Calculated properties

r2SCAN+DMFT at 600 K with no U on the anions and a fixed double counting run on CuMn2Te3 [Imm2, no. 44], double counting: fixed, bands: r2scan, kelvin: 600, wavelength: 5000 finished: paramagnetic gap from the DMFT optics calculation = 0.0 eV, DMFT-calculated reflectivity R at λ = 5000 nm = 76 %, α(5000 nm) from DMFT = 17.5 per μm, optical spectral weight ratio SW_DMFT/SW_band (0.5 eV cutoff) = 70 %, solar-weighted absorptance of a smooth, flat surface from dynamical mean-field theory = 63 %, DMFT-calculated visible light transmission (VLT) through a 10 nm metal layer = 52 %
PBEsol+DMFT at 600 K with no U on the anions run on LiTi3N4 [Cmmm, no. 65], double counting: following, bands: pbesol, kelvin: 600, wavelength: 5000 finished: paramagnetic gap from the DMFT optics calculation = 0.0 eV, DMFT-calculated reflectivity R at λ = 5000 nm = 95 %, α(5000 nm) from DMFT = 41.7 per μm, optical spectral weight ratio SW_DMFT/SW_band (0.5 eV cutoff) = 91 %, fraction of incident solar energy absorbed by the flat metal surface in DMFT = 59 %, DMFT-calculated visible light transmission (VLT) through a 10 nm metal layer = 42 %